{"compound": "Pr3Sn5", "space_group": "Cmcm", "method": "r2SCAN with the coupling to phonons", "electronic specific heat coefficient γ calculated with r2SCAN [mJ/(mol K²)]": 26.76}
{"compound": "Ti2Cu2Be15", "space_group": "R-3m", "method": "r2SCAN with the coupling to phonons", "electronic specific heat coefficient γ calculated with r2SCAN [mJ/(mol K²)]": 13.69}
{"compound": "V3W5", "space_group": "P4/mmm", "method": "r2SCAN with the coupling to phonons", "electronic specific heat coefficient γ calculated with r2SCAN [mJ/(mol K²)]": 10.66}
{"compound": "L21 AgAuZn2", "method": "r2SCAN with the coupling to phonons", "electronic specific heat coefficient γ calculated with r2SCAN [mJ/(mol K²)]": 3.15}
{"compound": "SrAlSn", "space_group": "P63mc", "method": "r2SCAN with the coupling to phonons", "electronic specific heat coefficient γ calculated with r2SCAN [mJ/(mol K²)]": 4.41}